optB86b-vdW predicts that Pt₃Te₂Se₄ (space group No. 156) has a magnetization M of 0.00 Bohr magnetons per atom.
r2SCAN+rVV10 gives K₂CoMn₂S₄ (space group No. 21) a magnetization M of 0.00 Bohr magnetons per atom.
r2SCAN+rVV10 predicts that Ba₂Ge (space group No. 225) has a magnetization M of 0.00 Bohr magnetons per atom.
r2SCAN+U gives elpasolite Rb₂KVF₆ (remark: the magnetic order is undecided) a magnetization M of 0.20 Bohr magnetons per atom.
DFT-HSE06 gives Cr₂ThO₄ (space group No. 88) a magnetization M of 0.00 Bohr magnetons per atom.
DFT-r2SCAN gives monoclinic BaBiO₃ (space group No. 12) a magnetization M of 0.00 Bohr magnetons per atom.
DFT-PBE predicts that Ag₂Se₇S₈ (space group No. 5) has a magnetization M of 0.00 Bohr magnetons per atom.
r2SCAN+U predicts that CsCrCl3 (space group Cmcm) has a magnetization M of 0.00 Bohr magnetons per atom.